1. orthorhombic La3YS4 (Cmmm): DFT-HSE06 theoretical band gap 0.00 eV
2. triclinic AgHg3Cl8 (P-1): DFT-HSE06 theoretical band gap 1.64 eV
3. orthorhombic Al3B2P5 (Imm2): DFT-PBEsol theoretical band gap 0.31 eV
4. orthorhombic Ga2GeTe (Pmn2_1): DFT-HSE06 theoretical band gap 0.49 eV